FeOCl [Pmmn, #59] / HSE06+D3 / HSE06 frequency of the strongest IR mode: 472 cm-1 / IR intensity of the strongest mode (HSE06): 980 km/mol per formula unit / total IR intensity per unit volume (HSE06): 39.66 km/mol per Å³ / HSE06-calculated ratio of the strongest infrared line's strength to the summed strength of all lines: 50 % / maximum phonon frequency ω$_{max}$ at Γ (HSE06, no NAC): 666 cm-1